DFT results

At the r²SCAN level, Mg<sub>2</sub>ZnN<sub>2</sub> [C2/m, no. 12] shows a maximum phonon frequency of 731 cm-1, a highest LO phonon frequency at Γ of 731 cm-1, a mean phonon frequency of 360 cm-1, a Debye temperature from the mean lattice vibrational frequency of 690 K, a max. phononic bandgap width of 0 cm-1 and a vibrational zero-point energy of 66.9 meV atom⁻¹. At the r²SCAN level, La<sub>2</sub>CrO<sub>6</sub> [C2/c, no. 15] shows a maximum phonon frequency of 991 cm-1, a highest LO phonon frequency at Γ of 990 cm-1, a mean phonon frequency of 346 cm-1, a Debye temperature from the mean lattice vibrational frequency of 663 K, a max. phononic bandgap width of 362 cm-1 and a vibrational zero-point energy of 64.3 meV atom⁻¹. According to r²SCAN+U, Rb<sub>4</sub>K<sub>2</sub>Fe<sub>2</sub>O<sub>5</sub> [C2/m, no. 12] has a maximum phonon frequency of 700 cm-1, a highest LO phonon frequency at Γ of 700 cm-1, a mean phonon frequency of 196 cm-1, a Debye temperature from the mean lattice vibrational frequency of 376 K, a max. phononic bandgap width of 275 cm-1 and a vibrational zero-point energy of 36.5 meV atom⁻¹. According to r²SCAN+rVV10, Ag<sub>2</sub>BeSnSe<sub>4</sub> [I-42m, no. 121] (remark: may be too low, without LO-TO splitting) has a maximum phonon frequency of 503 cm-1. According to r²SCAN, ε-Fe<sub>5</sub>Al<sub>8</sub> has a maximum phonon frequency of 433 cm-1, a mean phonon frequency of 251 cm-1, a Debye temperature from the mean lattice vibrational frequency of 482 K, a max. phononic bandgap width of 0 cm-1, a vibrational zero-point energy of 46.8 meV atom⁻¹ and a gravimetric heat capacity at constant volume (298 K) of 0.572 J/g·K. According to r²SCAN, Fe<sub>5</sub>Ni<sub>4</sub> [I4/mmm, no. 139] has a maximum phonon frequency of 321 cm-1, a mean phonon frequency of 204 cm-1, a Debye temperature from the mean lattice vibrational frequency of 391 K, a max. phononic bandgap width of 0 cm-1, a vibrational zero-point energy of 37.9 meV atom⁻¹ and a gravimetric heat capacity at constant volume (298 K) of 0.401 J/g·K. According to r²SCAN+rVV10, Hf<sub>2</sub>SeS<sub>3</sub> [P-3m1, no. 164] has a maximum phonon frequency of 334 cm-1, a mean phonon frequency of 195 cm-1, a Debye temperature from the mean lattice vibrational frequency of 374 K, a max. phononic bandgap width of 12 cm-1, a vibrational zero-point energy of 36.3 meV atom⁻¹ and a gravimetric heat capacity at constant volume (298 K) of 0.258 J/g·K. At the r²SCAN+rVV10 level, Rb<sub>4</sub>CaBr<sub>6</sub> [R-3c, no. 167] shows a maximum phonon frequency of 224 cm-1, a highest LO phonon frequency at Γ of 224 cm-1, a mean phonon frequency of 88 cm-1, a Debye temperature from the mean lattice vibrational frequency of 168 K, a max. phononic bandgap width of 65 cm-1 and a vibrational zero-point energy of 16.3 meV atom⁻¹. At the r²SCAN level, manganese gallium selenide [I-42m, no. 121] shows a maximum phonon frequency of 290 cm-1, a highest LO phonon frequency at Γ of 287 cm-1, a mean phonon frequency of 157 cm-1, a Debye temperature from the mean lattice vibrational frequency of 302 K, a max. phononic bandgap width of 16 cm-1 and a vibrational zero-point energy of 29.3 meV atom⁻¹. At the r²SCAN level, K2Ti(IO3)6 [R-3] shows a maximum phonon frequency of 841 cm-1, a mean phonon frequency of 332 cm-1, a Debye temperature from the mean lattice vibrational frequency of 638 K, a max. phononic bandgap width of 113 cm-1, a vibrational zero-point energy of 61.8 meV atom⁻¹ and a gravimetric heat capacity at constant volume (298 K) of 0.448 J/g·K. According to r²SCAN+rVV10, HfSnSe<sub>4</sub> [C2/m, no. 12] (remark: may be too low, without LO-TO splitting) has a maximum phonon frequency of 242 cm-1. At the r²SCAN level, PdAu2O4 [P4/ncc] (remark: may be too low, without LO-TO splitting) shows a maximum phonon frequency of 649 cm-1.